Compound; Space group; Theory; Result
Sc6Sn2SiTe3; No. 12; DFT (PBEsol); "cell volume 571.8 Å³; number of formula units Z 2"
ThNiCu; P63/mmc; r2SCAN meta-GGA; "cell volume 223.8 Å³; number of atoms in the cell 12"
Ca3SbBrCl2; P4/mmm; GAM; unit cell volume (7 atoms) 225.8 Å³
CsMnI2Cl; No. 123; r2SCAN+U+rVV10; "cell volume 173.3 Å³; number of formula units Z 1"